First-principles data

Al3VZr2 (space group No. 194) by r2SCAN meta-GGA -> modulus of rigidity (G) 91 GPa, Young's modulus E 218 GPa
Ga4CuPt (space group No. 123) by r2SCAN meta-GGA -> L* 83, color coordinate a* 5, b* (CIELAB color) 5, C* 7
AuLaSi2 (space group No. 63) by r2SCAN meta-GGA -> DOS(EF) (with SOC) 0.28 per eV per atom
ZnSc2 (space group No. 62) by r2SCAN meta-GGA -> unscreened plasma energy of the conduction electrons 1.66 eV, lowest principal unscreened plasma frequency 1.44 eV, lowest-energy plasmon 13.34 eV, −ε′/ε″ (633 nm) 0.17, solar-weighted absorptance of an optically thick sample 44 %, visible light transmission (VLT) through a 10 nm film 29 %